Simulation summary

| Crystal | Space group | Method | Result |
|---|---|---|---|
| Gd(NO3)(OH)2 | P21 | HSE06+D3 | unit cell volume (Z = 2) 177.3 Å³ |
| NiPd7Al8 | Cm | r²SCAN | volume of the conventional unit cell 479.1 Å³; number of formula units Z 2 |
| SrLi$_2$Hg$_2$P$_2$ | R-3m | MACE-MPA-0 (machine-learned potential) | cell volume (hexagonal axes) 452.1 Å³; number of atoms in the cell 21; volume per atom 21.53 Å³ |
| Ga$_5$As$_2$Sb$_3$ | R-3m | HSE12 | unit cell volume (hexagonal axes, 30 atoms) 648.5 Å³ |
| Zr$_2$SrBaO$_6$ | Cmcm | MACE-MPA-0 (machine-learned potential) | unit-cell volume 596.9 Å³; number of formula units Z 4 |
| InCuLa | P-62m | r²SCAN | volume of the conventional unit cell (9 atoms) 211.8 Å³; volume per atom 23.53 Å³ |
| In$_5$P$_3$As$_2$ | C2 | r²SCAN | unit cell volume 536.1 Å³; number of formula units Z 2 |
| CoMoSi | Pnma | PET-OMat-S (machine-learned potential) | unit cell volume 151.3 Å³; number of formula units Z 4 |
| GeHf$_2$O$_6$ | C222 | GGA-PBEsol | unit-cell volume (18 atoms) 390.3 Å³ |
| NiFeMn | P3m1 | SevenNet-0 (machine-learned potential) | cell volume V (3 atoms) 31.95 Å³ |
| PdBaH$_2$ | P4/mmm | r²SCAN | unit-cell volume 61.56 Å³; number of atoms in the cell 4 |
| SiSn | Cm | GFN1-xTB (tight binding) | unit cell volume (20 atoms) 540.4 Å³ |
| hcp yttrium | - | HSE03 | conventional cell volume 67.31 Å³; number of atoms in the cell 2 |
| rock-salt ScS | Fm-3m | MACE-MPA-0 (machine-learned potential) | cell volume V (8 atoms) 140.9 Å³ |
| KF | Fm-3m | DFT-LDA | volume of the conventional unit cell (8 atoms) 138.3 Å³ |
| Ga$_3$AlAu$_2$Cu$_2$Zr$_4$ | Cmm2 | GGA-PBEsol | volume of the unit cell 451.0 Å³; number of formula units Z 2 |